According to r2SCAN, the palladium bismuth telluride Pd2Bi2Te [Cmc2_1] has a unit cell volume (20 atoms) of 476.8 Å³.
According to vdW-DF3-opt1, intermetallic Ag2CuIn2 [I4mm] has a unit cell volume of 184.2 Å³, a number of atoms in the cell of 10 and a volume per atom of 18.42 Å³.
According to PET-OMAD-S+D3(BJ) (machine-learned potential), CaTa2O6 [P42/mnm] has a unit cell volume of 221.4 Å³ and a number of atoms in the cell of 18.
At the MACE-MPA-0 (machine-learned potential) level, the scandium palladium silicide ScPdSi [P-62m] shows a unit cell volume of 149.1 Å³ and a number of formula units Z of 3.
According to MACE-MPA-0 (machine-learned potential), Na2ZnSiO4 (sodium zinc orthosilicate) [Pc] has a unit cell volume (16 atoms) of 210.0 Å³.
At the r2SCAN level, Ag8Au4Ge [Pm] shows a unit cell volume (Z = 1) of 229.4 Å³.
According to HSE06, HfZr2 [P6/mmm] has a unit cell volume (Z = 1) of 68.23 Å³.
According to r2SCAN, InSeO3H [P-1] has a unit cell volume of 161.1 Å³, a number of formula units Z of 2 and a volume per atom of 13.43 Å³.
At the r2SCAN level, intermetallic TiTcPdAl [F-43m] shows a unit cell volume (Z = 4) of 230.8 Å³.
At the r2SCAN+rVV10 level, the potassium osmium iodide K2OsI6 [I4/mmm] shows a unit cell volume (18 atoms) of 674.6 Å³.
According to PET-MAD-S 1.6 (machine-learned potential), LiLaHfTiO6 [F-43m] has a unit cell volume (40 atoms) of 500.1 Å³.
At the r2SCAN+U+rVV10 level, the thallium plutonium titanium chloride TlPuTiCl6 [C2/c] shows a unit cell volume of 1092 Å³ and a number of formula units Z of 4.
According to r2SCAN, the nickel beryllium germanide Ni11BeGe4 [I4_1/amd] has a unit cell volume (Z = 4) of 698.9 Å³.
At the r2SCAN+rVV10 level, Cu6WSiSe8 [F-43m] shows a unit cell volume (64 atoms) of 1339 Å³ and a volume per atom of 20.92 Å³.
At the MACE-MPA-0 (machine-learned potential) level, intermetallic TiTaNbCo9 [P4mm] shows a unit cell volume of 144.2 Å³ and a number of atoms in the cell of 12.
According to MS0, TaV3In2C2 [P3m1] has a unit cell volume of 110.3 Å³, a number of atoms in the cell of 8 and a volume per atom of 13.79 Å³.
At the r2SCAN level, the scandium indium carbide ScIn3C3 [P-6m2] shows a unit cell volume (Z = 1) of 125.1 Å³.
At the PBE level, In3AlO6 [R3] shows a unit cell volume (hexagonal axes) of 364.6 Å³ and a number of formula units Z of 3.
According to PET-OMAD-S (machine-learned potential), the calcium mercury zinc sulfide CaHg2ZnS4 [P3m1] has a unit cell volume (8 atoms) of 198.3 Å³.
At the r2SCAN+D3(BJ) level, AlB3N4 [Imm2] shows a unit cell volume of 165.5 Å³, a number of formula units Z of 2 and a volume per atom of 10.34 Å³.
According to r2SCAN, the sodium bismuth tin oxide NaBiSn2O6 [P4/mmm] has a unit cell volume of 131.2 Å³, a number of atoms in the cell of 10 and a volume per atom of 13.12 Å³.
According to r2SCAN, BaZn3S4 [I-4m2] has a unit cell volume of 345.9 Å³ and a number of formula units Z of 2.
According to PBEsol, the magnesium mercury selenide MgHg2Se3 [Cm] has a unit cell volume (12 atoms) of 334.6 Å³ and a volume per atom of 27.88 Å³.
At the LAK level, CrN [P-6m2] shows a unit cell volume of 16.39 Å³ and a number of atoms in the cell of 2.
At the SCAN+rVV10 level, intermetallic Pt5Rh [P-62m] shows a unit cell volume of 87.73 Å³ and a number of atoms in the cell of 6.
At the HSE06 level, Sc2Pt2Ni2ZnIn [P-4m2] shows a unit cell volume of 125.7 Å³, a number of formula units Z of 1 and a volume per atom of 15.71 Å³.
According to r2SCAN, Ba4MgAgSn4 [Cm] has a unit cell volume (20 atoms) of 697.1 Å³.
At the rev-vdW-DF2 level, Ga2STe2 [R-3m] shows a unit cell volume (hexagonal axes) of 368.4 Å³ and a number of atoms in the cell of 15.
At the PBE+U level, KCrF3 (potassium chromium trifluoride) [P3_121] shows a unit cell volume (Z = 3) of 234.0 Å³ and a volume per atom of 15.60 Å³.
At the PBEsol level, Zn8SeTe7 [R3m] shows a unit cell volume (hexagonal axes, 48 atoms) of 1308 Å³ and a volume per atom of 27.25 Å³.
According to EAM (force field), intermetallic Mg2PtPb [P6_3/mmc] has a unit cell volume of 185.0 Å³ and a number of formula units Z of 2.
According to r2SCAN, CuAl2-type iron digermanide has a unit cell volume of 172.5 Å³ and a number of atoms in the cell of 12.